Calculated properties

Formula, Space group, Functional, Result
orthorhombic Ta₂Ru, Fmmm, MACE-MPA-0 (machine-learned potential), volume of the conventional unit cell (12 atoms) 199.1 Å³
monoclinic CuAgCdSiTe₄, C2, PBEsol, volume of the conventional unit cell 462.0 Å³; number of formula units Z 2; volume per atom 28.88 Å³
tetragonal Nb₅Ir₄Rh, P4/mmm, PET-MAD-S 1.6 (machine-learned potential), volume of the conventional unit cell (10 atoms) 159.3 Å³; volume per atom 15.93 Å³
orthorhombic TiMo, Cmmm, r2SCAN, volume of the conventional unit cell (4 atoms) 63.25 Å³